According to r2SCAN, Ca8Zn2P [C2/m] has a NN Ca–P separation of 2.82 Å and a NN Ca–Zn separation of 3.00 Å.
According to r2SCAN, La4Ni2C5 [Pmm2] has a dNN(C–C) of 1.36 Å, a NN Ni–C separation of 2.00 Å and a NN La–C separation of 2.53 Å.
According to r2SCAN, Sr3Sc2O5Te [P4/mmm] has a NN Sc–O separation of 1.96 Å, a NN Sr–O separation of 2.55 Å and a NN Sr–Te separation of 3.48 Å.
At the r2SCAN level, Ni2PtSn [P4/mmm] shows a NN Ni–Pt separation of 2.68 Å and a NN Ni–Sn separation of 2.68 Å.
At the r2SCAN+rVV10 level, Ba6RhS2Br3 [C2/m] shows a NN Ba–Rh separation of 2.98 Å, a NN Ba–S separation of 3.14 Å and a NN Ba–Br separation of 3.38 Å.
At the r2SCAN level, La9Mg3Co2 [P-3m1] shows a NN La–Co separation of 2.66 Å and a NN La–Mg separation of 3.72 Å.
According to r2SCAN, ZrTiPdAu [P4mm] has a NN Ti–Au separation of 2.73 Å and a NN Zr–Pd separation of 2.79 Å.
At the r2SCAN level, AcIrF7 [P21] shows a NN Ir–F separation of 1.91 Å and a NN Ac–F separation of 2.41 Å.
According to r2SCAN, Li9SrCd3 [C2/m] has a NN Li–Cd separation of 2.86 Å, a dNN(Li–Li) of 2.90 Å and a NN Li–Sr separation of 3.52 Å.
According to r2SCAN+U+rVV10, KSrMn2Br8 [P-3] has a NN Mn–Br separation of 2.44 Å, a NN Sr–Br separation of 3.02 Å and a NN K–Br separation of 3.89 Å.
At the r2SCAN level, Y3Co6Al2 [Im-3m] shows a NN Co–Al separation of 2.48 Å and a NN Y–Co separation of 2.78 Å.
According to r2SCAN+U, Cu2AuF6 [C2/c] has a NN Cu–F separation of 1.86 Å and a NN Au–F separation of 2.08 Å.
According to r2SCAN+rVV10, CaEuCl4 [Cmmm] has a NN Ca–Cl separation of 2.72 Å and a NN Eu–Cl separation of 2.84 Å.
According to r2SCAN, ordered Hg0.5Zn0.5O [R-3m] has a NN Hg–O separation of 1.98 Å and a NN Zn–O separation of 2.12 Å.
At the r2SCAN+rVV10 level, AuInTe2 [Pccm] shows a NN Au–Te separation of 2.58 Å and a NN In–Te separation of 2.84 Å.
According to r2SCAN+rVV10, C8H12Cl2O4 [P21/c] has a NN C–H separation of 1.09 Å, a NN C–O separation of 1.21 Å and a NN C–Cl separation of 1.78 Å.
At the r2SCAN level, Sc2RuIr [P4/mmm] shows a NN Sc–Ir separation of 2.77 Å and a NN Sc–Ru separation of 2.77 Å.
At the r2SCAN level, Sr2Ru2CP2 [C2/m] shows a NN Ru–C separation of 1.87 Å, a NN Ru–P separation of 2.34 Å and a NN Sr–C separation of 2.81 Å.
At the r2SCAN level, alpha-Sn [Fd-3m] shows a dNN(Sn–Sn) of 2.84 Å.
According to r2SCAN, ordered Cs0.5Na0.5Ge [P21/c] has a dNN(Ge–Ge) of 2.51 Å, a NN Na–Ge separation of 2.94 Å and a NN Cs–Na separation of 3.64 Å.
According to r2SCAN+rVV10, NbSe2 [P63mc] has a NN Nb–Se separation of 2.60 Å.
At the r2SCAN level, Ta [Im-3m] shows a dNN(Ta–Ta) of 2.86 Å.
At the r2SCAN+rVV10 level, Na2SrP2S6·8H2O [C2/c] shows a NN H–O separation of 0.98 Å, a NN P–S separation of 2.01 Å, a NN Na–O separation of 2.32 Å and a NN Sr–O separation of 2.57 Å.
At the r2SCAN level, AgTi4Se8 [F-43m] shows a NN Ag–Se separation of 2.52 Å and a NN Ti–Se separation of 2.55 Å.